Calculations on the (311) surface of Pd3CuGa (space group Cmmm) with DFT-r2SCAN yield a surface energy of 1.48 J/m2.

Calculations on Zr$_4$CSb$_2$As(11-20) (space group P-3m1, #164) (5.4 Å thick film) with DFT-r2SCAN yield a surface energy of 1.46 J/m2.

Calculations on HfSnO$_4$(201) (space group Pmma, #51) with DFT-r2SCAN yield a surface energy of 1.45 J/m2.

Calculations on Zr$_2$Ni$_3$(110) (space group Fdd2, #43) (spin polarization neglected) with DFT-r2SCAN yield a surface energy of 2.14 J/m2.

Calculations on the (101) surface of CaPd (space group Cmcm) with DFT-PBEsol yield a surface energy of 0.77 J/m2.

With HISS, we obtain for CdZn$_4$S$_2$Te$_3$(010) (space group Cm, #8) (6.2 Å thick film) (remark: doubtful: it includes the strain energy of another functional's geometry) a surface energy of 0.36 J/m2.

With DFT-PBEsol, we obtain for C15 HfNi$_2$(210) (spin polarization neglected) a surface energy of 2.47 J/m2.

Calculations on a (011)-oriented triclinic CoSeO₄·5H₂O surface (space group P-1) with r²SCAN+rVV10 yield a surface energy of 0.31 J/m2.